PET-OMAD-S (machine-learned potential) gives wurtzite ZnTe in P63mc a unit cell volume of 112.1 Å³ and a number of atoms in the cell of 4. DFT-r2SCAN gives Zn₃Rh₄Nb₂ in C2/m a unit cell volume (Z = 2) of 260.8 Å³ and a volume per atom of 14.49 Å³. DFT-r2SCAN gives Zn₄RbP₃ in P4/mmm a unit cell volume of 164.8 Å³ and a number of formula units Z of 1. r2SCAN+rVV10 gives SnHgK₂Se₄ in I4̄2m a unit cell volume (16 atoms) of 450.6 Å³ and a volume per atom of 28.16 Å³.